Calculated properties

Q: What does r2SCAN give for NiBaSe₂ (space group P4/nmm)?
A: The principal EFG component Vzz at the Ba site is 5.34 ×10²¹ V/m², the (Vxx − Vyy)/Vzz at the Ba site is 0.14, the absolute value of eQV_zz/h at the barium nucleus is 30.5 MHz, the highest ν_NQR(Ba) is 15.3 MHz, the principal EFG component Vzz at the Ni site is -2.85 ×10²¹ V/m² and the (Vxx − Vyy)/Vzz at the Ni site is 0.08.

Q: What does r²SCAN+rVV10 give for InAuTe₂ (space group P4₂/mbc)?
A: The density is 7.77 g/cm3, the energy relative to competing phases is 75 meV/atom and the E_coh per atom is 3.07 eV atom⁻¹.

Task: estimate the r2SCAN result for Ga₄ZnNi₂ (space group R3̄m).
Answer: average partial charge on nickel by Bader partitioning -0.63 e, average partial charge on zinc by Bader partitioning 0.15 e and average partial charge on gallium by Bader partitioning 0.27 e

Task: estimate the r²SCAN with HSE06 band edges result for Zr₂Si on top of H-terminated diamond(001) (remark: this method failed its lab check).
Answer: φBn 4.00 eV and φBp 1.30 eV

Q: What does HSE06 give for ScAgS₂ (space group I4̄2d)?
A: The volume is 24.5 Å³/atom.

Q: What does HSE03 give for a neutral missing Bi atom (VBi) in Bi₄Ba₃O₁₂ (space group Im3̄) (supercell size: 38 atoms) (remark: doubtful: the run may have ended in a false, metastable or unconverged electronic or spin state)?
A: The DOS within ~0.4 eV of EF is 0.642 states/eV per atom.

Q: What does r2SCAN give for Al₂Ir₃Ta (space group P4/mmm)?
A: The G-modulus is 149 GPa, the modulus of elasticity is 377 GPa, the ν is 0.27, the density is 15.8 g/cm3, the bulk modulus (K) is 270 GPa and the elastic anisotropy (universal index) is 0.08.

Q: What does HSE06 give for CdScLaMg (space group F4̄3m) (under uniaxial strain of +2% in the [100] direction, other dimensions fixed)?
A: The lowest zone-centre optic mode frequency (negative when imaginary) is 89.81 cm^-1.

Task: estimate the r2SCAN result for langasite-type Ba₃Zn₃TeO₁₄P₂.
Answer: largest thickness-shear coupling k² 6.4 %, maximum e31,f 0.66 C m⁻² and maximum piezoelectric energy-harvesting figure of merit (FOM) 4.5 GPa

Q: What does the learned potential PET-MAD, at its own relaxed structure and not DFT's give for Ir₂B (space group Pnma)?
A: The MLIP-relaxed volume is 12.56 Å³/atom, the MLIP formation energy (MLIP-relaxed structures) is -0.093 eV atom⁻¹ and the ΔE_MLIP vs. competing phases (all phases MLIP-relaxed) is 144 meV/atom.

Q: What does r²SCAN+U give for Co₂NiBaCl₈ (space group P3̄)?
A: The convex hull distance ΔE_hull is 60 meV/atom and the density is 3.46 g/cm3.

Q: What does r2SCAN give for TaTiSbO₆ (space group C2)?
A: The G-modulus is 69 GPa and the modulus of elasticity is 174 GPa.

Task: estimate the r²SCAN+rVV10 result for BiCo₃ (space group P4/nmm).
Answer: density 9.88 g/cm3, energy relative to competing phases 165 meV/atom, E_coh per atom 4.21 eV atom⁻¹ and density of states at the Fermi level 0.71 per eV per atom

Q: What does r2SCAN give for Cu₂SbF₈ (space group C2/m)?
A: The abs(m_spin) on Cu (SOC) is 0.43 Bohr magnetons and the total ms (with SOC) is 0.99 μB per formula unit.

Q: What does r²SCAN+rVV10 give for LiSnN (space group C2/m)?
A: The average partial charge on lithium by Bader partitioning is 0.88 e, the average partial charge on tin by Bader partitioning is 0.91 e and the average partial charge on nitrogen by Bader partitioning is -1.79 e.

Q: What does BEEF-vdW give for a Ga dopant on a Si site (GaSi) (site 2 of 2) in MoSi₃C₄ (space group Pmm2) (Ga doping level: 16.7%)?
A: The DOS within ~0.4 eV of EF is 0.359 states/eV per atom.

Q: What does r2SCAN give for PdRh₃Si₂ (space group Pmc2₁)?
A: The stiffness matrix element C11 is 309 GPa, the stiffness matrix element C12 is 192 GPa, the stiffness matrix element C13 is 192 GPa, the stiffness matrix element C22 is 361 GPa, the stiffness matrix element C23 is 205 GPa and the stiffness matrix element C33 is 212 GPa.

Task: estimate the r2SCAN result for PdRuLa₂ (space group Amm2).
Answer: real part of the dielectric function at 633 nm -0.48 and imaginary permittivity ε″ at 633 nm 22

Q: What does HSE06 + SOC give for Bi₂OS₂ (space group Cmc2₁)?
A: The S (undoped, 900 K) is -164 μV/K.

Task: estimate the r2SCAN result for BaBiAlO4 (space group P21/m).
Answer: average on-site force constant of Ba 93 N/m, average on-site force constant of Bi 279 N/m, average on-site force constant of Al 447 N/m and average on-site force constant of O 196 N/m

Task: estimate the HSE06 with r²SCAN's spin-orbit shift result for a bilayer with In2Se3-oct on top of ZrNI (remark: unreliable, as it has next to no gap).
Answer: theoretical Eg(ZrNI) 1.17 eV and theoretical Eg(In₂Se₃-oct) 1.50 eV

Q: What does r2SCAN give for Al₄RhGe (space group I4₁/amd)?
A: The E_f is -0.47 eV atom⁻¹.

Task: estimate the r²SCAN + SOC result for electrons in BiScO4 (space group P2/c).
Answer: peak τ-scaled power factor σS²/τ at room temperature under the constraint abs(S) ≥ 100 μV K⁻¹ 2.9 ×10¹⁰ W/(m K² s) and peak τ-scaled power factor σS²/τ at 600 K under the constraint abs(S) ≥ 100 μV K⁻¹ 16 ×10¹⁰ W/(m K² s)

Task: estimate the r2SCAN result for Pd2PtGe4 (space group C2/m) (remark: metallic, and in good metals electrons carry most of the heat).
Answer: bulk/shear modulus ratio 2.39, P-wave velocity VP 4.49 km s⁻¹, transverse sound velocity 2.33 km s⁻¹, average sound velocity 2.60 km s⁻¹, θ_Debye 301 K and κ_min 0.77 W/(m·K)